First-principles data

VBi25O40 in C2 / r2SCAN / energy of the self-trapped electron level below the conduction band edge 1.16 eV / stabilization energy due to electron self-trapping 0.35 eV / depth of the self-trapped electron level on V 1.16 eV